Computed values

Compound; Functional; Cell volume V (2 atoms) [Å³]
bcc Mo; PBE; 31.50